According to PBE, HfZrTaO6 in P3m1 has a conventional cell volume of 97.63 Å³ and a number of formula units Z of 1.
According to PBE, Bi3Sb in Cm has a cell volume (Z = 2) of 285.3 Å³.
According to SevenNet-0 (machine-learned potential), TiNb2WCo2 in I4mm has a volume of the unit cell of 361.9 Å³, a number of formula units Z of 4 and a volume per atom of 15.08 Å³.
According to PBEsol, RuCo in Pm-3m has a unit cell volume (Z = 1) of 23.97 Å³.
According to PBEsol, NaAgCdSnS4 in I-4 has a cell volume V (16 atoms) of 399.3 Å³.
According to PBEsol+D3(BJ), Cs2MgCl4 in I4/mmm has a unit cell volume of 408.7 Å³, a number of atoms in the cell of 14 and a volume per atom of 29.19 Å³.
According to LDA, Ge3Si5C4 in P3m1 has a unit cell volume (12 atoms) of 167.5 Å³.
At the r2SCAN level, RbRhTeO6 in P312 shows a unit cell volume of 149.0 Å³ and a number of formula units Z of 1.
At the PET-OMat-S (machine-learned potential) level, Zn3SeTe2 in Imm2 shows a unit cell volume of 330.0 Å³ and a number of atoms in the cell of 12.
According to r2SCAN, NaLiCa2In2F12 in P3 has a cell volume of 202.8 Å³, a number of atoms in the cell of 18 and a volume per atom of 11.27 Å³.
At the HSEsol level, ScZr2ZnCu2Al3 in Amm2 shows a volume of the conventional unit cell of 299.6 Å³ and a number of formula units Z of 2.
According to HSE06, Au2HgSiS2Se2 in C2 has a unit cell volume (16 atoms) of 464.3 Å³.
According to LDA, CaCl2 (calcium chloride) in Fm-3m has a conventional cell volume (Z = 4) of 276.8 Å³.
According to LDA, Ti6Al2O in P-3m1 has a cell volume of 128.4 Å³, a number of atoms in the cell of 9 and a volume per atom of 14.27 Å³.
At the HSE06 level, SrLa2WO7 in P21/c shows a volume of the conventional unit cell (44 atoms) of 627.0 Å³ and a volume per atom of 14.25 Å³.
According to r2SCAN, SrSc2F8 in C2/m has a unit cell volume (Z = 2) of 253.9 Å³ and a volume per atom of 11.54 Å³.